Simulation summary

At the PBE+D3(BJ) level, a two-dimensional crystal of rhombohedral bismuth triselenide (R-3m, no. 166) (3 layers thick) shows a cleavage energy of 0.4 J/m2. At the PBE+D3(BJ) level, a sheet of AgP2BiSe6 (R-3) (1 layer) shows a cleavage energy of 0.4 J/m2. At the PBE+D3(BJ) level, a sheet of InS (P63/mmc) (1 layer) shows a cleavage energy of 0.3 J/m2.